Calculated properties

In<sub>2</sub>Ge<sub>2</sub>Te<sub>7</sub> [C2/m, #12] / PBEsol (remark: doubtful) / lattice parameter b: 8.545 angstrom